Calculated properties

When BiAsSe3 [No. 11] is calculated with HSE06 + SOC, the undoped conductivity over relaxation time (300 K) is 0.0045 ×10¹⁸ per Ω m s, the undoped conductivity over relaxation time (600 K) is 0.22 ×10¹⁸ per Ω m s and the undoped conductivity over relaxation time (900 K) is 1.1 ×10¹⁸ per Ω m s.

When indium monosulfide (InS) [No. 187] is calculated with r2SCAN + SOC, the undoped conductivity over relaxation time (900 K) is 0.0022 ×10¹⁸ per Ω m s.

When Ag2CuAsO4 [No. 1] is calculated with HSE06 + SOC, the undoped conductivity over relaxation time (best conducting, 600 K) is 0.00045 ×10¹⁸ per Ω m s, the undoped conductivity over relaxation time (best conducting, 900 K) is 0.026 ×10¹⁸ per Ω m s, the undoped conductivity over relaxation time (second, 600 K) is 0.00025 ×10¹⁸ per Ω m s, the undoped conductivity over relaxation time (second, 900 K) is 0.014 ×10¹⁸ per Ω m s, the undoped conductivity over relaxation time (third, 600 K) is 0.00015 ×10¹⁸ per Ω m s and the undoped conductivity over relaxation time (third, 900 K) is 0.0092 ×10¹⁸ per Ω m s.

We ran r2SCAN + SOC on PrAuGe [P63mc] (remark: The undoped crystal's own electrons and holes change the coefficient by 10 μV/K or more up to 10²¹ per cm³ at 300 K, up to 10²¹ at 600 K and up to 10²¹ at 900 K, and the second set's often at heavier doping and lower temperature too. Those values, of which some even have their sign reversed, hang on the overlap, and on giving electrons and holes the same relaxation time. r2SCAN can close a real gap. In the DFT code and without spin-orbit coupling, HSE06 gives these bands no gap) and found that its undoped conductivity over relaxation time (300 K) is 95 ×10¹⁸ per Ω m s, its undoped conductivity over relaxation time (600 K) is 95 ×10¹⁸ per Ω m s and its undoped conductivity over relaxation time (900 K) is 98 ×10¹⁸ per Ω m s.

When Sc2Se3 [Fddd] is calculated with r2SCAN + SOC (remark: The undoped crystal's own electrons and holes change the coefficient by 10 μV/K or more up to 10¹⁸ per cm³ at 900 K, and the second set's often at heavier doping and lower temperature too. Those values hang on the gap, and on giving electrons and holes the same relaxation time. r2SCAN usually makes a gap too narrow. HSE06 gives these bands a gap of 1.30 eV), the undoped conductivity over relaxation time (600 K) is 0.0022 ×10¹⁸ per Ω m s and the undoped conductivity over relaxation time (900 K) is 0.059 ×10¹⁸ per Ω m s.

We ran r2SCAN + SOC on NdZnAsO [P4/nmm] (remark: The undoped crystal's own electrons and holes change the coefficient by 10 μV/K or more up to 10¹⁸ per cm³ at 900 K, and the second set's often at heavier doping and lower temperature too. Those values hang on the gap, and on giving electrons and holes the same relaxation time. r2SCAN usually makes a gap too narrow. In the DFT code and without spin-orbit coupling, HSE06 gives these bands a gap of 1.61 eV) and found that its undoped conductivity over relaxation time (600 K) is 0.00013 ×10¹⁸ per Ω m s and its undoped conductivity over relaxation time (900 K) is 0.0087 ×10¹⁸ per Ω m s.

We ran r2SCAN + SOC on ThAl4C4 [No. 87] (remark: The undoped crystal's own electrons and holes change the coefficient by 10 μV/K or more up to 10¹⁹ per cm³ at 300 K, up to 10²⁰ at 600 K and up to 10²⁰ at 900 K, and the second set's often at heavier doping and lower temperature too. Those values, of which some even have their sign reversed, hang on the gap, and on giving electrons and holes the same relaxation time. r2SCAN usually makes a gap too narrow. HSE06 gives these bands a gap of 0.35 eV) and found that its undoped conductivity over relaxation time (a, 300 K) is 0.19 ×10¹⁸ per Ω m s, its undoped conductivity over relaxation time (a, 600 K) is 1.9 ×10¹⁸ per Ω m s, its undoped conductivity over relaxation time (a, 900 K) is 5.2 ×10¹⁸ per Ω m s, its undoped conductivity over relaxation time (c, 300 K) is 0.23 ×10¹⁸ per Ω m s, its undoped conductivity over relaxation time (c, 600 K) is 2.5 ×10¹⁸ per Ω m s and its undoped conductivity over relaxation time (c, 900 K) is 7.4 ×10¹⁸ per Ω m s.

We ran r2SCAN + SOC on TmAgSn [No. 186] (remark: The undoped crystal's own electrons and holes change the coefficient by 10 μV/K or more up to 10²⁰ per cm³ at 300 K, up to 10²¹ at 600 K and up to 10²¹ at 900 K, and the second set's often at heavier doping and lower temperature too. Those values, of which some even have their sign reversed, hang on the overlap, and on giving electrons and holes the same relaxation time. r2SCAN can close a real gap. In the DFT code and without spin-orbit coupling, HSE06 gives these bands no gap) and found that its undoped conductivity over relaxation time (a, 300 K) is 110 ×10¹⁸ per Ω m s, its undoped conductivity over relaxation time (a, 600 K) is 110 ×10¹⁸ per Ω m s, its undoped conductivity over relaxation time (a, 900 K) is 110 ×10¹⁸ per Ω m s, its undoped conductivity over relaxation time (c, 300 K) is 41 ×10¹⁸ per Ω m s, its undoped conductivity over relaxation time (c, 600 K) is 42 ×10¹⁸ per Ω m s and its undoped conductivity over relaxation time (c, 900 K) is 44 ×10¹⁸ per Ω m s.

When SrZn2Sb2 [No. 164] is calculated with HSE06 + SOC, the undoped conductivity over relaxation time (300 K) is 0.10 ×10¹⁸ per Ω m s, the undoped conductivity over relaxation time (600 K) is 1.1 ×10¹⁸ per Ω m s and the undoped conductivity over relaxation time (900 K) is 3.0 ×10¹⁸ per Ω m s.

We ran r2SCAN + SOC on AgIrS2 [No. 11] (remark: The undoped crystal's own electrons and holes change the coefficient by 10 μV/K or more up to 10¹⁸ per cm³ at 900 K, and the second set's often at heavier doping and lower temperature too. Those values hang on the gap, and on giving electrons and holes the same relaxation time. r2SCAN usually makes a gap too narrow. HSE06 gives these bands a gap of 1.82 eV) and found that its undoped conductivity over relaxation time (best conducting, 600 K) is 0.00076 ×10¹⁸ per Ω m s, its undoped conductivity over relaxation time (best conducting, 900 K) is 0.040 ×10¹⁸ per Ω m s, its undoped conductivity over relaxation time (second, 600 K) is 0.00062 ×10¹⁸ per Ω m s, its undoped conductivity over relaxation time (second, 900 K) is 0.035 ×10¹⁸ per Ω m s, its undoped conductivity over relaxation time (third, 600 K) is 0.00056 ×10¹⁸ per Ω m s and its undoped conductivity over relaxation time (third, 900 K) is 0.031 ×10¹⁸ per Ω m s.

We ran r2SCAN + SOC on Cu2Al2Se3S [C2] and found that its undoped conductivity over relaxation time (900 K) is 0.00020 ×10¹⁸ per Ω m s.

We ran r2SCAN + SOC on BaCu4As2 [No. 166] (remark: The undoped crystal's own electrons and holes change the coefficient by 10 μV/K or more up to 10²¹ per cm³ at 300 K, up to 10²¹ at 600 K and up to 10²¹ at 900 K, and the second set's often at heavier doping and lower temperature too. Those values, of which some even have their sign reversed, hang on the overlap, and on giving electrons and holes the same relaxation time. r2SCAN can close a real gap) and found that its undoped conductivity over relaxation time (a, 300 K) is 180 ×10¹⁸ per Ω m s, its undoped conductivity over relaxation time (a, 600 K) is 190 ×10¹⁸ per Ω m s, its undoped conductivity over relaxation time (a, 900 K) is 190 ×10¹⁸ per Ω m s, its undoped conductivity over relaxation time (c, 300 K) is 140 ×10¹⁸ per Ω m s, its undoped conductivity over relaxation time (c, 600 K) is 140 ×10¹⁸ per Ω m s and its undoped conductivity over relaxation time (c, 900 K) is 150 ×10¹⁸ per Ω m s.

We ran r2SCAN + SOC on CaIn2P2 [R-3m] (remark: The undoped crystal's own electrons and holes change the coefficient by 10 μV/K or more up to 10¹⁸ per cm³ at 900 K, and the second set's often at heavier doping and lower temperature too. Those values hang on the gap, and on giving electrons and holes the same relaxation time. r2SCAN usually makes a gap too narrow. HSE06 gives these bands a gap of 1.12 eV) and found that its undoped conductivity over relaxation time (a, 600 K) is 0.00086 ×10¹⁸ per Ω m s, its undoped conductivity over relaxation time (a, 900 K) is 0.026 ×10¹⁸ per Ω m s, its undoped conductivity over relaxation time (c, 600 K) is 0.0031 ×10¹⁸ per Ω m s and its undoped conductivity over relaxation time (c, 900 K) is 0.083 ×10¹⁸ per Ω m s.

When InP5 [No. 26] is calculated with HSE06 + SOC, the undoped conductivity over relaxation time (a, 600 K) is 0.00094 ×10¹⁸ per Ω m s, the undoped conductivity over relaxation time (a, 900 K) is 0.027 ×10¹⁸ per Ω m s, the undoped conductivity over relaxation time (b, 600 K) is 0.0012 ×10¹⁸ per Ω m s, the undoped conductivity over relaxation time (b, 900 K) is 0.039 ×10¹⁸ per Ω m s, the undoped conductivity over relaxation time (c, 600 K) is 0.0011 ×10¹⁸ per Ω m s and the undoped conductivity over relaxation time (c, 900 K) is 0.043 ×10¹⁸ per Ω m s.

We ran r2SCAN + SOC on PtSeS [P3m1] (remark: The undoped crystal's own electrons and holes change the coefficient by 10 μV/K or more up to 10¹⁸ per cm³ at 300 K, up to 10¹⁹ at 600 K and up to 10²⁰ at 900 K, and the second set's often at heavier doping and lower temperature too. Those values, of which some even have their sign reversed, hang on the gap, and on giving electrons and holes the same relaxation time. r2SCAN usually makes a gap too narrow. HSE06 gives these bands a gap of 0.58 eV) and found that its undoped conductivity over relaxation time (300 K) is 0.017 ×10¹⁸ per Ω m s, its undoped conductivity over relaxation time (600 K) is 0.77 ×10¹⁸ per Ω m s and its undoped conductivity over relaxation time (900 K) is 3.9 ×10¹⁸ per Ω m s.

When Ba2Cu2HfSe5 [No. 12] is calculated with r2SCAN + SOC (remark: The undoped crystal's own electrons and holes change the coefficient by 10 μV/K or more up to 10¹⁸ per cm³ at 300 K, up to 10¹⁹ at 600 K and up to 10²⁰ at 900 K, and the second set's often at heavier doping and lower temperature too. Those values, of which some even have their sign reversed, hang on the gap, and on giving electrons and holes the same relaxation time. r2SCAN usually makes a gap too narrow. HSE06 gives these bands a gap of 0.67 eV), the undoped conductivity over relaxation time (300 K) is 0.029 ×10¹⁸ per Ω m s, the undoped conductivity over relaxation time (600 K) is 0.55 ×10¹⁸ per Ω m s and the undoped conductivity over relaxation time (900 K) is 2.0 ×10¹⁸ per Ω m s.